Simulation summary

HgAl2SiO6 (P-3m1); PBE+D3(BJ); cell volume V 110.8 Å³; number of atoms in the cell 10; volume per atom 11.08 Å³
HfSc2B6 (P6/mmm); HSE12; cell volume V 89.04 Å³; number of formula units Z 1; volume per atom 9.893 Å³
cupric selenite (CuSeO3) (P-1); r²SCAN+D3(BJ) (remark: not the ground state); cell volume V 137.6 Å³; number of formula units Z 2
PtS-type platinous oxide; GGA-PBEsol; cell volume V (4 atoms) 50.84 Å³; volume per atom 12.71 Å³
rock-salt barium monoselenide; GGA-PBEsol; cell volume V (8 atoms) 281.0 Å³
W2Ta2S7Se (P3m1); r²SCAN+D3(BJ); cell volume V (12 atoms) 228.1 Å³; volume per atom 19.01 Å³
CuAcO2 (R-3m); r²SCAN+rVV10; cell volume V (hexagonal axes, 12 atoms) 234.8 Å³; volume per atom 19.57 Å³
Fe4Si7Ge (Imm2); GGA-PBEsol; cell volume V 350.6 Å³; number of formula units Z 2